Computed values

[r²SCAN+D4] monoclinic AgHgNO3 (Cm): unit cell volume = 179.4 Å³, number of formula units Z = 2
[PET-OMAD-S (machine-learned potential)] half-Heusler ScPtSn: unit cell volume (Z = 4) = 254.2 Å³, volume per atom = 21.18 Å³
[r²SCAN] orthorhombic Sr2AuAl (Amm2): unit cell volume (8 atoms) = 254.0 Å³
[HSE] orthorhombic BeGeN2 (Pmc21): unit cell volume = 72.96 Å³, number of formula units Z = 2, volume per atom = 9.120 Å³
[GGA-PBEsol] δ-CsPbI3: unit cell volume (Z = 4) = 874.8 Å³
[GGA-PBEsol] tetragonal SmNi2Si2 (I4/mmm): unit cell volume (10 atoms) = 149.7 Å³
[r²SCAN+rVV10] tetragonal AgCu2PO4 (P-42c): unit cell volume (16 atoms) = 189.6 Å³, volume per atom = 11.85 Å³
[PET-OMat-S (machine-learned potential)] tetragonal Ir2CoNiAl4 (P4mm): unit cell volume (Z = 1) = 102.5 Å³, volume per atom = 12.81 Å³